Simulation summary

formula & symmetry & functional & remark & result \\
\hline
monoclinic Mg2 O6 Sc1 W1 & C2/m & r²SCAN+D3(BJ)-ATM & - & unit cell volume 219.2 Å³; number of formula units Z 2; volume per atom 10.96 Å³ \\
hexagonal B1 Ir3 Na1 & P6/mmm & mBEEF & - & unit cell volume 136.8 Å³; number of atoms in the cell 10 \\
trigonal Ba1 Cs2 S4 Ti1 & P-3m1 & PBE & - & unit cell volume (Z = 1) 242.5 Å³; volume per atom 30.31 Å³ \\
monoclinic Be1 Co23 O24 & Cm & r²SCAN+U & - & unit cell volume (96 atoms) 921.6 Å³; volume per atom 9.600 Å³ \\
orthorhombic Ge9 Si1 & Imm2 & PBEsol & - & unit cell volume 453.0 Å³; number of formula units Z 2 \\
orthorhombic Al1 La1 Se2 & Pmn2_1 & PET-OMat-S (machine-learned potential) & - & unit cell volume (8 atoms) 196.8 Å³; volume per atom 24.60 Å³ \\
orthorhombic Ba2 Cu1 F6 & Cmce & r²SCAN+U+rVV10 & - & unit cell volume (36 atoms) 533.2 Å³; volume per atom 14.81 Å³ \\
tetragonal S3 Sb4 Sc4 Se1 & I4mm & PET-OMAD-S (machine-learned potential) & - & unit cell volume 512.9 Å³; number of formula units Z 2 \\
B2 barium selenide & - & MS-B86bl & - & unit cell volume 64.34 Å³; number of formula units Z 1 \\
SrCaPb2Te4 & P2/m & r2SCAN & - & unit cell volume (8 atoms) 282.6 Å³ \\
tetragonal Al4 Gd2 Ge2 Pt1 & I4/mmm & r2SCAN & - & unit cell volume (18 atoms) 350.6 Å³; volume per atom 19.48 Å³ \\
rhombohedral K8 S7 W3 & R-3 & r2SCAN & - & unit cell volume (hexagonal axes) 2729 Å³; number of formula units Z 6 \\
orthorhombic Ba2 Ge2 Pd1 Si1 & Pmm2 & r²SCAN+rVV10 & - & unit cell volume 158.2 Å³; number of atoms in the cell 6 \\
Hf4C2AsTe & P-6m2 & r2SCAN & - & unit cell volume 133.2 Å³; number of formula units Z 1; volume per atom 16.65 Å³ \\
tetragonal Ba1 Cu1 F4 & P4/mbm & WC & - & unit cell volume 194.2 Å³; number of atoms in the cell 12 \\
cubic Al1 C1 Zr3 & Pm-3m & HSE06 & - & unit cell volume (Z = 1) 91.20 Å³ \\
rhombohedral Cu3 La1 S3 & R-3 & PBEsol & - & unit cell volume (hexagonal axes, Z = 6) 761.0 Å³ \\
rhombohedral Bi1 Sb1 Se1 Te2 & R3m & vdW-DF-C09 & - & unit cell volume (hexagonal axes, Z = 3) 472.8 Å³ \\
HfZrTiNi3Sn3 & Cm & SevenNet-0 (machine-learned potential) & - & unit cell volume 337.0 Å³; number of atoms in the cell 18; volume per atom 18.72 Å³ \\
rhombohedral As1 Ba2 I1 & R-3m & r²SCAN+rVV10 & - & unit cell volume (hexagonal axes, 12 atoms) 495.0 Å³ \\
K2ReCl2F4 & P21/m & r2SCAN & - & unit cell volume (Z = 2) 462.4 Å³ \\
triclinic C1 Ge2 Si8 Sn1 & P1 & r2SCAN & - & unit cell volume 234.1 Å³; number of atoms in the cell 12; volume per atom 19.51 Å³ \\
FeNiAs & Pm & r2SCAN & - & unit cell volume (9 atoms) 115.7 Å³ \\
2H-niobium disulphide & - & LDA & - & unit cell volume 110.1 Å³; number of formula units Z 2; volume per atom 18.35 Å³ \\
Ga32As7P24N & P-43m & r²SCANh & - & unit cell volume (Z = 1) 1300 Å³; volume per atom 20.31 Å³ \\
tetragonal H2 K1 Na1 & P4/mmm & PET-OMAD-S (machine-learned potential) & - & unit cell volume 73.06 Å³; number of formula units Z 1 \\
ε-tantalum mononitride & P-62m & PBEsol & - & unit cell volume 67.45 Å³; number of atoms in the cell 6; volume per atom 11.24 Å³ \\
hcp cobalt & - & EAM (force field) & - & unit cell volume 22.28 Å³; number of atoms in the cell 2 \\
KGaSn & P63/mmc & BEEF-vdW & - & unit cell volume 213.2 Å³; number of atoms in the cell 6; volume per atom 35.54 Å³ \\
orthorhombic Be1 S2 Zn1 & Pmn2_1 & OFR2 & - & unit cell volume (8 atoms) 133.2 Å³ \\
monoclinic Mo4 V1 & C2/m & r2SCAN & - & unit cell volume (10 atoms) 151.5 Å³ \\
Rb2CdNiF6 & Fm-3m & LDA+U & not the ground state & unit cell volume (40 atoms) 566.7 Å³ \\